DFT results

[r²SCAN] K2WO3S [C2/m] (remark: elastically unstable): stiffness coefficient c44 = 3.7 GPa, stiffness coefficient c55 = 16.1 GPa, stiffness coefficient c66 = 2.7 GPa, stiffness coefficient c15 = 0.6 GPa, stiffness coefficient c25 = 2.9 GPa, stiffness coefficient c35 = 9.2 GPa
[r²SCAN] EuGaSn [P63/mmc, no. 194]: stiffness coefficient c11 = 102 GPa, stiffness coefficient c12 = 29.5 GPa, stiffness coefficient c13 = 30.8 GPa, stiffness coefficient c33 = 52.6 GPa, stiffness coefficient c44 = 40.2 GPa
[r²SCAN] Y3Mg3Ir2Ag [P-62m]: stiffness coefficient c11 = 122 GPa, stiffness coefficient c12 = 63.3 GPa, stiffness coefficient c13 = 70.6 GPa, stiffness coefficient c33 = 118 GPa, stiffness coefficient c44 = 37.1 GPa
[r²SCAN] SrCuAlS3 [P21/m, no. 11]: stiffness coefficient c44 = 41.4 GPa, stiffness coefficient c55 = 40.5 GPa, stiffness coefficient c66 = 39.6 GPa, stiffness coefficient c15 = -10.1 GPa, stiffness coefficient c25 = 2.3 GPa, stiffness coefficient c35 = 9.3 GPa